First-principles data

| Compound | Space group | Functional | Hole effective mass along the c axis [m0] |
|---|---|---|---|
| C17H16N2O5 | Cc | r2SCAN+rVV10 | 6.6 |